Computed values

Compound & Symmetry & Method & Result \\
\hline
Al2CO & I-42d & r2SCAN & 11 component of the elastic stiffness tensor in Voigt notation 214 GPa; 12 component of the elastic stiffness tensor in Voigt notation 152 GPa; 13 component of the elastic stiffness tensor in Voigt notation 124 GPa; 33 component of the elastic stiffness tensor in Voigt notation 282 GPa; 44 component of the elastic stiffness tensor in Voigt notation 134 GPa; 66 component of the elastic stiffness tensor in Voigt notation 149 GPa \\
hexagonal La3CoAl3Si2 & P-62m & r2SCAN & 11 component of the elastic stiffness tensor in Voigt notation 107 GPa; 12 component of the elastic stiffness tensor in Voigt notation 48.1 GPa; 13 component of the elastic stiffness tensor in Voigt notation 57.7 GPa; 33 component of the elastic stiffness tensor in Voigt notation 149 GPa; 44 component of the elastic stiffness tensor in Voigt notation 77.9 GPa \\
cubic USi3 (uranium trisilicide) & Pm-3m & r2SCAN & 11 component of the elastic stiffness tensor in Voigt notation 229 GPa; 12 component of the elastic stiffness tensor in Voigt notation 68.7 GPa; 44 component of the elastic stiffness tensor in Voigt notation 110 GPa \\
triclinic LaAgW2O8 (silver lanthanum double tungstate) & P-1 & r2SCAN & 44 component of the elastic stiffness tensor in Voigt notation 31.9 GPa; 55 component of the elastic stiffness tensor in Voigt notation 48.1 GPa; 66 component of the elastic stiffness tensor in Voigt notation 44.2 GPa; 14 component of the elastic stiffness tensor in Voigt notation 1.0 GPa; 15 component of the elastic stiffness tensor in Voigt notation -2.7 GPa; 16 component of the elastic stiffness tensor in Voigt notation -22.0 GPa \\
trigonal Sr2(CN2)F2 & P-3m1 & r2SCAN & 11 component of the elastic stiffness tensor in Voigt notation 98.7 GPa; 12 component of the elastic stiffness tensor in Voigt notation 42.9 GPa; 13 component of the elastic stiffness tensor in Voigt notation 50.2 GPa; 33 component of the elastic stiffness tensor in Voigt notation 126 GPa; 44 component of the elastic stiffness tensor in Voigt notation 4.2 GPa; 14 component of the elastic stiffness tensor in Voigt notation -1.8 GPa \\
Ca2NiNbO6 & P21/m & r2SCAN+U & 46 component of the elastic stiffness tensor in Voigt notation -0.3 GPa \\
orthorhombic TiRhIrCu & Pmmm & r2SCAN & 44 component of the elastic stiffness tensor in Voigt notation 141 GPa; 55 component of the elastic stiffness tensor in Voigt notation 138 GPa; 66 component of the elastic stiffness tensor in Voigt notation 132 GPa \\
orthorhombic VWNiIr & Pmmm & r2SCAN & 11 component of the elastic stiffness tensor in Voigt notation 362 GPa; 12 component of the elastic stiffness tensor in Voigt notation 272 GPa; 13 component of the elastic stiffness tensor in Voigt notation 202 GPa; 22 component of the elastic stiffness tensor in Voigt notation 403 GPa; 23 component of the elastic stiffness tensor in Voigt notation 213 GPa; 33 component of the elastic stiffness tensor in Voigt notation 489 GPa \\
orthorhombic C2H12N6O6S2Zn & Fdd2 & r2SCAN+rVV10 & 44 component of the elastic stiffness tensor in Voigt notation 13.9 GPa; 55 component of the elastic stiffness tensor in Voigt notation 17.6 GPa; 66 component of the elastic stiffness tensor in Voigt notation 10.9 GPa \\
brannerite-type zinc metavanadate & C2/m & r2SCAN & 11 component of the elastic stiffness tensor in Voigt notation 138 GPa; 12 component of the elastic stiffness tensor in Voigt notation 83.3 GPa; 13 component of the elastic stiffness tensor in Voigt notation 30.0 GPa; 22 component of the elastic stiffness tensor in Voigt notation 231 GPa; 23 component of the elastic stiffness tensor in Voigt notation 79.4 GPa; 33 component of the elastic stiffness tensor in Voigt notation 86.8 GPa \\
Ba3Zn4Ga2 & C2/m & r2SCAN & 46 component of the elastic stiffness tensor in Voigt notation -0.6 GPa \\
Sc3Hf2TaN6 & C2/m & r2SCAN & 11 component of the elastic stiffness tensor in Voigt notation 496 GPa; 12 component of the elastic stiffness tensor in Voigt notation 126 GPa; 13 component of the elastic stiffness tensor in Voigt notation 143 GPa; 22 component of the elastic stiffness tensor in Voigt notation 498 GPa; 23 component of the elastic stiffness tensor in Voigt notation 145 GPa; 33 component of the elastic stiffness tensor in Voigt notation 477 GPa \\